First-principles data

Crystal  Space group  System  Theory  Remark  Result
MgCdTi2O6  R3  -  r²SCAN  -  distance to the convex hull 10 meV per atom; cohesive energy Ec 5.80 eV atom⁻¹; ρ 4.97 g/cm³
junction between KNbO3 and LaScO3 on a (001) NdScO3 substrate  -  -  a dielectric-dependent hybrid with spin–orbit coupling  this method failed a lab check: barrier for electrons  ΔEc (LaScO3 relative to KNbO3) 3.156 eV
orthorhombic HgGeN2  Pna2_1, #33  temperature: 300  Boltzmann equation in PET-MAD, on a structure that the potential relaxed and DFT didn't  -  off-diagonal fraction κOD/κL at 300 K (phonon Boltzmann transport, MLFF) 1.76 %; four-phonon scattering fraction for heat-carrying phonons at 300 K (BTE, MLIP) 12.5 %; cutoff MFP giving half of the total lattice thermal conductivity at 300 K by the BTE with a machine-learned force field 86.3 nm; lattice contribution to the a-axis thermal conductivity at 300 K (MLFF + BTE) 6.50 W/m·K; κph,b (300 K, MLIP + BTE) 7.08 W/m·K; lattice thermal conductivity along the c axis at 300 K (BTE, MLIP) 5.33 W/m·K
RbAgBiF5  C2/c  -  r²SCAN  -  n(Bi 6p) per atom summed over filled states 1.0; DOS-weighted average of E − E_VBM over occupied Bi 6p states -5.01 eV; n(F 2p) per atom summed over filled states 5.7; DOS-weighted average of E − E_VBM over occupied F 2p states -3.68 eV
trigonal Mg3Cu2Hg2P4  P-3m1, #164  -  r²SCAN  -  N(E) within ~0.4 eV of EF 0.172 states/eV per atom
monoclinic NiPt2Te4  C2/m, #12  -  r²SCAN  -  density of states at the Fermi energy 0.45 per eV per atom
trigonal SrTa2O6(10-11) surface  P-31m, #162  10.4 Å film  TM  -  E_vac − E_CBM 2.8 eV
orthorhombic ScPtP  Pnma, #62  electrons in the conduction band  HSE06 with spin–orbit coupling  -  maximum PF/τ at 300 K 3.4 ×10¹⁰ W/(m K² s); maximum PF/τ at 600 K 9.4 ×10¹⁰ W/(m K² s); maximum PF/τ at 900 K 15 ×10¹⁰ W/(m K² s)
monoclinic K3TlS3  C2/m, #12  -  r²SCAN+rVV10  -  electron effective mass mn* (density of states) 0.42 m0; effective density of states at the conduction band edge at 300 K 6.8e+18 per cm³; splitting between the lowest and second-lowest conduction bands 0.68 eV; effective hole mass 4.4 m0; density of states effective mass of holes 5.7 m0; effective valence band density of states (300 K) 3.4e+20 per cm³
monoclinic ordered Mn2In2Se2.5S2.5  Cm, #8  -  r²SCAN+rVV10  -  hole effective mass parallel to the layers 0.78 m0; density of states effective mass of holes 1.3 m0; effective valence band density of states (300 K) 3.7e+19 per cm³; VB1–VB2 splitting in the spin channel of the VBM 0.04 eV; energy separation between the spin-up and spin-down valence-band maxima 0.29 eV
monoclinic Ga2AlTe3  C2/m, #12  Xe_{i} (q = 0) center, 36-atom cell, from the pure elements  HSE06+D3(BJ)  doubtful: it includes the strain energy of another functional's geometry  ΔEf 3.2 eV
trigonal BaZn2Bi2(10-11) surface  P-3m1, #164  10.8 Å film  optPBE-vdW  doubtful: it includes the strain energy of another functional's geometry  surface energy 0.3 J/m²